According to r2SCAN, LiMgAgSn [F-43m] has a unit-cell volume of 298.7 Å³ and a number of formula units Z of 4.
At the PET-OMat-S (machine-learned potential) level, Pb3Ti2SiO9 [#123] shows a unit-cell volume of 178.6 Å³, a number of atoms in the cell of 15 and a volume per atom of 11.90 Å³.
At the PET-OMat-S (machine-learned potential) level, α-ThSi2-type LaSi2 [I41/amd] shows a unit-cell volume (12 atoms) of 260.5 Å³.
At the WC level, AlB2-type MgB2 [P6/mmm] shows a unit-cell volume (Z = 1) of 29.10 Å³ and a volume per atom of 9.700 Å³.